DFT results

Q: What does r²SCAN+D4 give for hcp Tb (P6₃/mmc, no. 194) (NM calculation)?
A: The E_f is 0.00 eV atom⁻¹.

Q: What does DFT-LDA give for Bi2Te3-type In₂Te₃ (R3̄m, no. 166) (shear strain of +6.75% between the [11̄00] and [112̄0] directions)?
A: The density of states within about 0.2 eV of the Fermi energy is 0.334 states/eV per atom.

Task: estimate the PBEsol0 result for Hf₂N₂O (I4/mmm, no. 139).
Answer: calculated energy band gap 3.65 eV

Task: estimate the r2SCAN meta-GGA result for Cs₂F₇Nb (C2/c, no. 15).
Answer: number of electrons in occupied 5p states per Cs atom 6.0, DOS-weighted average of E − E_VBM over occupied Cs 5p states -4.52 eV, number of electrons in occupied 4d states per Nb atom 2.1, DOS-weighted average of E − E_VBM over occupied Nb 4d states -3.40 eV, number of electrons in occupied 2p states per F atom 5.6 and DOS-weighted average of E − E_VBM over occupied F 2p states -1.68 eV

Task: estimate the r²SCAN+rVV10 result for Cl₆Cs₂IrRb (Fm3̄m, no. 225) (remark: without LO-TO splitting).
Answer: top zone-centre optical mode 349 cm^-1

Q: What does DFT (PBEsol) give for CdBe4SSe4 (R3m)?
A: The mean atomic volume is 18.3 Å³ per atom.

Task: estimate the r²SCAN+rVV10 result for MnO₆PdPt (P3̄1c, no. 163) (magnetic ordering: ferromagnetic).
Answer: mean atomic volume 11.1 Å³ per atom

Q: What does r²SCAN with HSE06 band edges give for an arsenic substitutional on silicon in 2H-CSi (P6₃mc, no. 186) (growth conditions most conducive to defect formation) (remark: further charges may be stable)?
A: The defect formation energy at mid-gap is 1.81 eV.

Q: What does r²SCAN with spin–orbit coupling give for CoIn₂Pd (P4/mmm, no. 123)?
A: The orbital moment μ_L of Co for spins parallel to the c axis is 0.053 μB, the orbital moment μ_L of Pd for spins parallel to the c axis is 0.000 μB, the cobalt orbital moment m_orb for S ∥ a is 0.071 μB and the palladium orbital moment m_orb for S ∥ a is 0.003 μB.

Task: estimate the r²SCAN+rVV10 result for BiCl₆CsNa₂ (R3, no. 146).
Answer: effective mass of electrons in the (001) plane 1.0 m_e and m_e* along c 2.1 m_e

Q: What does r²SCAN+rVV10 give for a fluorite-type NiSi₂(111)/orthorhombic RuSb₂(010) junction (remark: this method failed a lab check: work of separation)?
A: The work of interfacial separation is 1.57 J/m2.

Q: What does r2SCAN meta-GGA give for SrPt5As2 (Immm)?
A: The unscreened plasma energy of the conduction electrons is 3.11 eV, the minimum unscreened plasma energy over polarizations is 2.92 eV, the position of the lowest plasmon resonance is 13.72 eV, the percentage of solar radiation absorbed by an opaque slab is 46 %, the light transmittance τ_v of a 10 nm layer is 29 % and the width of the photon-energy range with hyperbolic dispersion is 0.00 eV.

Q: What does r2SCAN meta-GGA give for AuCuSb (P4/nmm, no. 129)?
A: The zz component of the Sb electric-field-gradient tensor in its principal axis system is -9.45 ×10²¹ V/m², the Sb-site field-gradient asymmetry parameter is 0.00, the abs(C_Q) for Sb is 124 MHz and the highest nuclear quadrupole resonance frequency of antimony is 37.2 MHz.

Task: estimate the r2SCAN meta-GGA result for α-Pb3V2O8 (C2).
Answer: vib. free energy (50 K) 58 meV atom⁻¹, vib. free energy (100 K) 54 meV atom⁻¹, vib. free energy (200 K) 37 meV atom⁻¹, vib. free energy (298 K) 11 meV atom⁻¹, vib. free energy (600 K) -103 meV atom⁻¹ and vib. free energy (1000 K) -310 meV atom⁻¹

Task: estimate the r²SCAN with HSE06 band edges result for an aluminum substitutional on hafnium in HfOS (P2₁3, no. 198) (remark: further charges may be stable).
Answer: no-phonon line energy for electron trapping by the defect in charge state 0 3.19 eV, reorganisation energy λ for electron capture by a centre of charge 0 0.79 eV, mean phonon energy E_ph for capture of an electron by the 0 charge state 40 meV, lower bound on the Huang–Rhys factor S for electron capture in charge state 0 19.8, classical activation energy for non-radiative electron capture by a centre of charge 0 1.82 eV and emission peak energy for radiative electron capture in charge state 0 2.40 eV

Q: What does r²SCAN+rVV10 give for C₁₁H₁₁Br₂N₂Sb (P2₁/m, no. 11)?
A: The E_f is -0.09 eV atom⁻¹.